Simulation summary

monoclinic Na4Cd2S2TeSe (Cm, no. 8) was studied in PBEsol (remark: doubtful), where its low-frequency dielectric constant equals 12.
Within r2SCAN+rVV10, monoclinic YAsTe3 (P21/m, no. 11) is found to have an E_exf per unit area of 17.8 meV Å⁻² and an exfoliation energy per unit area without the van der Waals term of 4.39 meV Å⁻².
Co-1212 (Sr2YCu2CoO7) was studied in HSE06, where its calculated energy band gap equals 2.8 eV.
tetragonal Sc-Ir-Pd-Sn compound Sc2IrPd3Sn4 (P-4m2, no. 115) was studied in r2SCAN, where its average Bader charge of Sc equals 1.60 e, its average Bader charge of Ir equals -1.27 e, its average Bader charge of Pd equals -0.93 e and its average Bader charge of Sn equals 0.21 e.